Simulation summary

At the r2SCAN+rVV10 level, a bilayer of HfSiTe shows an interlayer normal stiffness of 44.8 GPa/nm, a shear stiffness of 30.7 GPa/nm and a gap between the layers' outermost nuclei of 3.091 angstrom.
At the r2SCAN+rVV10 level, bilayer LaOBr (remark: this method failed a lab check: normal stiffness) shows an interlayer normal stiffness of 56.0 GPa/nm.